Within r2SCAN+U+rVV10, K2WOF6 (Cm) is found to have a ρ of 3.61 g/cc and a formation energy ΔE_cp relative to the most competing phases of 6 meV atom⁻¹.
Within HSE06, ZnWN2 (P-6m2) (no spin) is found to have a ρ of 10.87 g/cc.